{"compound": "NaCa2Rh2H9", "space_group": "P-3m1", "method": "PBEsol", "density [g/cm³]": 3.91, "states at Fermi level [per eV per atom]": 0.20}